First-principles data

Crystal; Space group; Theory; 3d orbital population per Sc atom (occupied states); Centre of gravity of the occupied Sc 3d states with respect to the top of the valence band [eV]; 3p orbital population per Cl atom (occupied states); Centre of gravity of the occupied Cl 3p states with respect to the top of the valence band [eV]
rhombohedral Sc₂LiCl₆; R3; r²SCAN; 1.4; -4.01; 5.5; -5.09